- BaZnCr2O8 [R-3]: r²SCAN modulus of elasticity in shear 31.5 GPa, Young's modulus 79.6 GPa, Poisson coefficient 0.26, D_calc 4.51 g/cc, bulk modulus 54.3 GPa, universal anisotropy index A^U 0.78